DFT results

With DFT (r2SCAN), we obtain for SrCa8Ir2 in C2/m a colour CIELAB (L*) of 77, a colour CIELAB (a*) of 2, a colour CIELAB (b*) of 4 and a colour CIELAB (C*) of 4.
Calculations on Na₆PdAu₂ in R3̄m with DFT (r2SCAN) yield a colour CIELAB (L*) of 83, a colour CIELAB (a*) of -3, a colour CIELAB (b*) of 10 and a colour CIELAB (C*) of 11.
With DFT (r2SCAN), we obtain for MgB in Fmmm a colour CIELAB (L*) of 85, a colour CIELAB (a*) of 1, a colour CIELAB (b*) of 0.00 and a colour CIELAB (C*) of 1.
Calculations on Mn2GaGe in I4mm with DFT (r2SCAN) yield a colour CIELAB (L*) of 79, a colour CIELAB (a*) of -1, a colour CIELAB (b*) of 2 and a colour CIELAB (C*) of 2.
With DFT (r2SCAN), we obtain for Hf₄IrPt₃ in Pmm2 a colour CIELAB (L*) of 76, a colour CIELAB (a*) of 0.00, a colour CIELAB (b*) of 2 and a colour CIELAB (C*) of 2.
With DFT (r2SCAN), we obtain for YRhAs in P6̄2m a colour CIELAB (L*) of 71, a colour CIELAB (a*) of 0.00, a colour CIELAB (b*) of 2 and a colour CIELAB (C*) of 2.
Calculations on Sr₂MgReO₆ in I4/m with DFT (r2SCAN) yield a colour CIELAB (L*) of 44, a colour CIELAB (a*) of 0.00, a colour CIELAB (b*) of -9 and a colour CIELAB (C*) of 9.
Calculations on La5Y3P8 in R-3m with r²SCAN+rVV10 yield a colour CIELAB (L*) of 64, a colour CIELAB (a*) of 3, a colour CIELAB (b*) of 0.00 and a colour CIELAB (C*) of 3.
With DFT (r2SCAN), we obtain for WRh6Zn5 in Cmmm a colour CIELAB (L*) of 80, a colour CIELAB (a*) of -1, a colour CIELAB (b*) of -1 and a colour CIELAB (C*) of 1.
Calculations on La₂AgGa₄Al₃ in P4̄m2 with DFT (r2SCAN) yield a colour CIELAB (L*) of 83, a colour CIELAB (a*) of 0.00, a colour CIELAB (b*) of 1 and a colour CIELAB (C*) of 1.
Calculations on Zn₃Al₇ in C2/m with DFT (r2SCAN) yield a colour CIELAB (L*) of 94, a colour CIELAB (a*) of -2, a colour CIELAB (b*) of -2 and a colour CIELAB (C*) of 3.
Calculations on BaAg₂Zn in R3̄m with DFT (r2SCAN) yield a colour CIELAB (L*) of 85, a colour CIELAB (a*) of 1, a colour CIELAB (b*) of 5 and a colour CIELAB (C*) of 5.
Calculations on MgAgIn in P-6m2 with DFT (r2SCAN) yield a colour CIELAB (L*) of 91, a colour CIELAB (a*) of 1, a colour CIELAB (b*) of -2 and a colour CIELAB (C*) of 2.
With DFT (r2SCAN), we obtain for SrPdZn₂Ga in Imm2 a colour CIELAB (L*) of 87, a colour CIELAB (a*) of -2, a colour CIELAB (b*) of 7 and a colour CIELAB (C*) of 8.
Calculations on CeNdN₂ in R3̄m with DFT (r2SCAN) yield a colour CIELAB (L*) of 58, a colour CIELAB (a*) of 12, a colour CIELAB (b*) of 3 and a colour CIELAB (C*) of 13.
With DFT (r2SCAN), we obtain for post-perovskite calcium iridate a colour CIELAB (L*) of 49, a colour CIELAB (a*) of -1, a colour CIELAB (b*) of -12 and a colour CIELAB (C*) of 12.